Nb4ZnC2S (P-6m2, hexagonal) by DFT-r2SCAN -> resistivity times mean free path along worst axis 16.3 ×10⁻¹⁶ Ω m²
ZrCrMn (Pm) by DFT-r2SCAN -> resistivity times mean free path along worst axis 31.8 ×10⁻¹⁶ Ω m², spin polarisation of current -27 %
Gd2Pd3PtSn2 (P3m1, trigonal) by DFT-r2SCAN -> resistivity times mean free path along worst axis 23.3 ×10⁻¹⁶ Ω m², spin polarisation of current -15 %
Sr2Pt4SnSi3 (P-4m2) by DFT-r2SCAN -> resistivity times mean free path along worst axis 46.8 ×10⁻¹⁶ Ω m²
YScNi2Ga2 (P-3m1, trigonal) by DFT-r2SCAN -> resistivity times mean free path along worst axis 13.3 ×10⁻¹⁶ Ω m²
Ni2GeP (Pnma, orthorhombic) by DFT-r2SCAN -> resistivity times mean free path along worst axis 22.9 ×10⁻¹⁶ Ω m²
B33 ZrAl by DFT-r2SCAN -> resistivity times mean free path along worst axis 22.2 ×10⁻¹⁶ Ω m²
La2Ir4AuAs3 (P-4m2, tetragonal) by DFT-r2SCAN -> resistivity times mean free path along worst axis 47.2 ×10⁻¹⁶ Ω m²
Ga (gallium) (Cmcm, orthorhombic) by DFT-r2SCAN -> resistivity times mean free path along worst axis 8.60 ×10⁻¹⁶ Ω m²
CrPd9Al2 (P4/mmm, tetragonal) by DFT-r2SCAN -> resistivity times mean free path along worst axis 17.8 ×10⁻¹⁶ Ω m²
Nb2Pd9Bi (P4/mmm, tetragonal) by DFT-r2SCAN -> resistivity times mean free path along worst axis 37.5 ×10⁻¹⁶ Ω m²
TiAlSi (Cmcm, orthorhombic) by DFT-r2SCAN -> resistivity times mean free path along worst axis 27.9 ×10⁻¹⁶ Ω m²
Nb3PTe3 (P63/m, hexagonal) by DFT-r2SCAN -> resistivity times mean free path along worst axis 65.0 ×10⁻¹⁶ Ω m²
Sr2Pd3Al4Ge (P-4m2, tetragonal) by DFT-r2SCAN -> resistivity times mean free path along worst axis 75.3 ×10⁻¹⁶ Ω m²
Ca3AgIn3Sn2 (P-62m, hexagonal) by DFT-r2SCAN -> resistivity times mean free path along worst axis 41.5 ×10⁻¹⁶ Ω m²
Zr3Ru2 (P4/mmm, tetragonal) by DFT-r2SCAN -> resistivity times mean free path along worst axis 32.9 ×10⁻¹⁶ Ω m²